First-principles data

## Co$_{6}$MgAs$_{4}$ (P$\bar{6}$m2)
DFT-r2SCAN results
ΔE$_{f}$: -0.18 eV/atom

## W$_{2}$Ca$_{2}$N$_{5}$ (C2/m)
vdW-DF-cx results
remark: doubtful: it includes the strain energy of another functional's geometry
ΔE$_{f}$: -1.12 eV/atom